[r2SCAN+rVV10] ML ZrS2/Tl(10-10): unrelaxed work of separation = 0.572 J/m², spacing = 2.71 Å, work function of the contact = 3.689 eV, change of vacuum level on adding the sheet = 1.557 eV
[r2SCAN+rVV10] ML PtS2/TiSe2: unrelaxed work of separation = 0.328 J/m², spacing = 2.99 Å, work function of the contact = 5.53 eV, change of vacuum level on adding the sheet = 0.0114 eV